DFT results

WNiRu in P21/m / r2SCAN / ΔEf -0.01 eV atom⁻¹